Computed values

* TiMo2Se6 [P3m1, trigonal], -1.5% biaxial strain parallel to (0001): rVV10 density of states within about 0.2 eV of the Fermi energy 0.180 states/eV per atom, E(ε) − E(0) 5.544 meV atom⁻¹, average in-plane stress (tensile positive) -2.810 GPa
* CsCdAuS2 [Cmme, orthorhombic], structure relaxed with r2SCAN+rVV10: HSE calculated band gap 3.09 eV [experiment: CsCdAuS2 (phase not stated): band gap 3.0 eV]
* ZnNi4O5 [C2/m], at 300 K: r2SCAN+U percentage ratio of third-order to harmonic forces under classical thermal sampling 17, Γ_4ph as a percentage of Γ_total for heat-carrying phonons 8, percentage contribution of tunneling to thermal conductivity 3
* LaSb5O12 [R-3m, rhombohedral], Sb vacancy, 6c site (0, 0, 0.35): r2SCAN with HSE06 band edges number of unpaired electrons (q = +2) 1, number of unpaired electrons (q = +1) 0.00, number of unpaired electrons (q = 0) 1, number of unpaired electrons (q = -3) 0.00
* ScTaO4 [Pnc2, orthorhombic], hole transport: HSE06 with spin–orbit coupling thermopower at 900 K for a doping level of 1e+18 cm⁻³ 877 uV/K, thermopower at 900 K for a doping level of 1e+19 cm⁻³ 679 uV/K, thermopower at 900 K for a doping level of 1e+20 cm⁻³ 481 uV/K, thermopower at 900 K for a doping level of 1e+21 cm⁻³ 284 uV/K
* BaCuO2 [Cmmm]: HSE volume 15.1 A^3/atom
* Li3Cm(BO3)2 [P21/c, monoclinic]: r²SCAN magnitude of the Cm spin magnetic moment with spin-orbit coupling 6.25 μ_B
* KTlMo2O8 [P-3m1, trigonal]: r²SCAN zz component of the Mo electric-field-gradient tensor in its principal axis system 1.28 ×10²¹ V/m², asymmetry parameter η of the Mo EFG tensor 0.00, modulus of the molybdenum nuclear quadrupole coupling e²Qq/h 0.682 MHz, highest Mo NQR frequency 0.205 MHz
* C13H13CuKN2O3S [P-1, triclinic]: r2SCAN+rVV10 μ_0M_s 0.034 T
* TaBeB [P-6m2]: r²SCAN K0 255 GPa
* Ru4NiAl5 [C2/m, monoclinic], ε_[010] = +1.5%, uniaxial: PET-MAD-S 1.6 (machine-learned potential) volume 13.1 A^3/atom
* Lu2CoB6 [Pbam]: r²SCAN d ln μ/d ln V of the magnetic moment μ 1.82, K 192 GPa